Computed values

At the r2SCAN+rVV10 level, the Sc<sub>2</sub>O<sub>2</sub>S(0001)/Li<sub>3</sub>TaO<sub>4</sub>(001) interface shows a work of separation of 1.13 J/m², a shortest distance across of 1.98 Å and an interface dipole of 0.01 eV.
According to r2SCAN+rVV10, the Nb<sub>2</sub>GaC(0001)/Ge(111) interface (remark: this method failed a lab check: work of separation) has a work of separation of 3.20 J/m².